GGA-PBEsol predicts that Fe4Ir2GaSi (P-4m2) has a resistivity ρ at 300 K of 14.0 uOhm cm.
r2SCAN+U predicts that GaAl2VO6 (R3) has a zz component of the Ga electric-field-gradient tensor in its principal axis system of 2.95 ×10²¹ V/m², a Ga quadrupolar asymmetry parameter η_Q of 0.00, a magnitude of the Ga quadrupole coupling constant of 12.2 MHz, a highest ν_NQR(Ga) of 6.09 MHz, a zz component of the V electric-field-gradient tensor in its principal axis system of 9.50 ×10²¹ V/m² and a V quadrupolar asymmetry parameter η_Q of 0.01.
HSE predicts that WCu4Al3(110) surface (P4/mmm) (t_film = 3.9 Å) (remark: doubtful: it includes the strain energy of another functional's geometry) has a surface energy γ of 1.30 J/m^2.
r²SCAN predicts that BaPt2Si (Pnma) has a zz component of the Ba electric-field-gradient tensor in its principal axis system of -9.23 ×10²¹ V/m², a Ba quadrupolar asymmetry parameter η_Q of 0.14, a magnitude of the Ba quadrupole coupling constant of 52.6 MHz, a highest ν_NQR(Ba) of 26.4 MHz and a zz component of the Si electric-field-gradient tensor in its principal axis system of -1.87 ×10²¹ V/m².
r²SCAN gives CaRhZn (Imma) a B_0 of 93 GPa.
r2SCAN+rVV10 predicts that ZnIn2TeS3 (Pm) (orbitals: In S Te Zn) has an energy cost of exfoliation per unit area (ΔE_exf) of 16.8 meV Å⁻², a monolayer VBM In(s) fraction of 0.00 %, an In p-projected share of the highest occupied states of the isolated monolayer of 3 %, a monolayer VBM S(s) fraction of 0.00 %, a S p-projected share of the highest occupied states of the isolated monolayer of 1 % and a monolayer VBM Te(s) fraction of 0.00 %.
HSE gives interstitial H in beta-GaSe (P63/mmc) a (+/-) CTL above the VBM of 0.90 eV and a (+/-) CTL below the CBM of 0.98 eV.
HSE gives Si-site Ge in orthorhombic SiS2 (1/16 substitution) a calculated largest energy gap near the Fermi level of 3.670 eV and a calculated HOMO-LUMO gap of 3.670 eV.